Simulation summary

[vdW-DF-cx] andradite garnet Ca3Fe2Si3O12: shear modulus of a randomly oriented polycrystal = 80.2 GPa, isotropic modulus of elasticity E = 203 GPa, orientation-averaged Poisson's ratio = 0.268, c11 = 263 GPa, c12 = 87.5 GPa, c13 = 87.5 GPa [experiment: shear modulus = 90 GPa (andradite garnet), C11 = 289 GPa (andradite, garnet, single crystal, 298 K, 96 mol% andradite), C12 = 92 GPa (andradite, garnet, single crystal, 298 K, 96 mol% andradite)]
[MACE-MPA-0 (machine-learned potential)] Ca3AuN in Pm-3m (remark: without LO-TO splitting): highest-frequency Γ mode without LO–TO splitting = 282 1/cm
[r²SCAN+rVV10] CoAl (110) on top of scheelite-type LiYF4 (112) (remark: this method failed a lab check: a work of adhesion's change between two substrates): work of interfacial separation per unit area = 0.54 J m-2, effective work of adhesion min(W_sep, 2γ_metal) = 0.54 J m-2, contact angle (CA) = 143 °
[r²SCAN] Sc2PdPt9 in No. 123: interband ε2 at 0.5 eV = 97, interband ε2 at 0.75 eV = 65, interband ε2 at 1 eV = 43, interband ε2 at 1.25 eV = 36, interband ε2 at 1.5 eV = 31, interband ε2 at 2 eV = 25
[r²SCAN+rVV10] Sr2Pd2As in No. 12: perceptual lightness L* = 73, CIE a* = -3, CIELAB b* = 1, C* (CIELAB color) = 3
[r²SCAN+rVV10] SrLaGaS4 (010) in No. 11, outermost layer S, subsurface SrLaGaS2: direction-averaged surface stress (tensile positive) = -0.3 N/m
[r²SCAN] Mg5PdAu2 in Pbam: mean Bader charge on magnesium atoms = 1.53 e, mean Bader charge on palladium atoms = -2.62 e, mean Bader charge on gold atoms = -2.53 e
[r²SCAN with HSE06 band edges] lithium orthoniobate (Li3NbO4) in No. 13, Li-on-Nb antisite defect (Li_Nb): unpaired electron number in the q = +3 state = 1, unpaired electron number in the q = +2 state = 0.00, unpaired electron number in the q = +1 state = 1, unpaired electron number in the q = 0 state = 0.00, unpaired electron number in the q = -1 state = 1, unpaired electron number in the q = -2 state = 0.00